| formula | space group | functional | calculated band gap Eg of the nonmetallic spin channel [eV] |
|---|---|---|---|
| CaY(BO3)2 | R-3 | DFT-r2SCAN | 6.48 |
| Yb2CoRuO6 | P-1 | r2SCAN+U | 2.63 |